At the DFT-r2SCAN level, Hf2TaGe2 in P4/mbm, No. 127 shows a magnetic moment per formula unit of 0.00 μB.

According to DFT-r2SCAN, Zn2Ti3O8 in R-3m has a net moment per formula unit of 0.00 μB.

According to PBE+U, Ba2MnAs2O9 in P2_1/m, No. 11 (remark: another spin order may be lower) has a total magnetization of 3.00 μB per formula unit.

At the DFT-r2SCAN level, SiC in Pbam shows a magnetic moment of 0.00 μB/formula unit.

According to DFT-r2SCAN, NaAlF4 in Cmcm, No. 63 has a net moment m per formula unit of 0.00 Bohr magnetons.

At the r2SCAN+rVV10 level, Tl3LaCe2Se6 in C2/m, No. 12 shows a total spin moment per formula unit of 0.00 μB.

According to DFT-r2SCAN, MnRhIr in P4mm, No. 99 has a net moment m per formula unit of 0.00 Bohr magnetons.

According to r2SCANh, NaLiGeF6 in R3, No. 146 has a total spin moment per formula unit of 0.00 μB.

According to optB86b-vdW, SrCaBr4 in P2/m has a magnetic moment of 0.00 μB per formula unit.

According to DFT-r2SCAN, Mn3Ge in P63/mmc has a magnetic moment of 10.42 μB/formula unit.

At the N12 level, UNi2B2C in I4/mmm, No. 139 shows a total magnetic moment of 0.00 μB per formula unit.

At the r2SCAN+rVV10 level, delafossite CuFeO2 in R-3m shows a magnetic moment of 0.00 μB/formula unit.

According to r2SCAN+rVV10, PbSn4O10 in P4_2/mnm, No. 136 has a net moment m per formula unit of 0.00 Bohr magnetons.

According to r2SCAN+rVV10, Li6AlCl9 in P-31m has a total spin moment of 0.00 μB/formula unit.

At the DFT-PBE level, Au2TiGa in Fm-3m shows a magnetic moment of 0.00 μB per formula unit.

At the DFT-PBEsol level, ZrTi2GeN in Cmcm shows a magnetic moment of 0.00 μB/formula unit.